Simulation summary

According to PBE, ScInAl2O6 [R3] has a volume of the conventional unit cell (hexagonal axes, Z = 3) of 317.8 Å³ and a volume per atom of 10.59 Å³.

According to LDA, ε-indium(II) selenide has a volume of the conventional unit cell (Z = 4) of 225.7 Å³.

According to r²SCAN, SrMgAg2Ga2 [P-3m1] has a volume of the conventional unit cell of 131.6 Å³, a number of formula units Z of 1 and a volume per atom of 21.94 Å³.

According to r²SCAN, Ca2Pt4Ge3 [Cmce] has a volume of the conventional unit cell of 644.8 Å³ and a number of formula units Z of 4.